First-principles data

- L21 InTiPd2: r2SCAN C_abs/V of a small sphere in water (400–700 nm) 15 μm²/μm³, C_abs/V of a small sphere in water (700–1350 nm) 6.9 μm²/μm³
- Rh2SnSb (P21/m): r2SCAN reflectance (λ = 450 nm) 47 %, reflectance (λ = 550 nm) 52 %, reflectance (λ = 633 nm) 55 %, reflectance (λ = 650 nm) 55 %
- tetragonal Ni3MoCa2P4 (P-4m2, no. 115): r2SCAN density of electronic states at εF 0.29 per eV per atom
- RbKZn2As2 (P-3m1): r2SCAN+rVV10 number of electrons in occupied 4p states per Rb atom 6.0, band center ε_4p − E_VBM of occupied Rb states -11.97 eV, number of electrons in occupied 3p states per K atom 6.0, band center ε_3p − E_VBM of occupied K states -14.43 eV, number of electrons in occupied 3d states per Zn atom 10, band center ε_3d − E_VBM of occupied Zn states -7.13 eV
- hexagonal GaNi3Te2 (P6_3/mmc, no. 194): r2SCAN+rVV10 mean atoms-in-molecules (AIM) charge on Ni -0.10 e, mean atoms-in-molecules (AIM) charge on Ga 0.42 e, mean atoms-in-molecules (AIM) charge on Te -0.06 e
- triclinic C12H18Cl2N2O2 (P-1, no. 2): r2SCAN+rVV10 B 13.5 GPa
- AcAu3Sc4O12 (Im-3): HSE06 calculated min. direct gap 3.52 eV, calculated Eg (with SOC) 3.35 eV, calculated Eg^dir (with SOC) 3.53 eV
- monoclinic TiSc2Rb3Se6 (C2/m, no. 12): r2SCAN+rVV10 magnitude of e²qQ/h at the Ti site 42.0 MHz, highest nuclear quadrupole resonance frequency of titanium 8.83 MHz
- orthorhombic InLa3Se6 (Cmc2_1, no. 36): r2SCAN+rVV10 and r2SCAN Froehlich coupling parameter of the electron polaron 1.83, binding energy of the electron polaron 47 meV, electron effective mass including polaronic renormalisation 1.4 m₀, ⟨ħω_LO⟩ 25 meV
- CaAl2C2 (P-3m1): r2SCAN wavenumber of the lowest-lying optical phonon at the Brillouin zone centre (negative if imaginary) 201.7 1/cm, average κL at 300 K 29.49 W/(m K), lattice thermal conductivity perpendicular to the c axis at 300 K 34.51 W/(m K), c-axis component of the lattice thermal conductivity tensor at 300 K 19.45 W/(m K), lattice thermal conductivity (κxx + κyy + κzz)/3 at 300 K with one isotope per element 30.40 W/(m K)
- PbCl2-type BaBrCl (Pnma): a model fitted to full electron-phonon transport (PBEsol, on bands fitted to HSE06's, with spin-orbit coupling) highest direction-averaged hole power factor (PF), modeled by a fit to full matrix elements 1.4 μW/(cm K²)
- film of strontium pyrotantalate (010) [Cmcm] on yttrium scandate (001) [Pnma]: r2SCAN+rVV10 W_sep 1.33 J m-2, shortest nearest-neighbour distance across the interface 2.35 Å, interface dipole -1.06 eV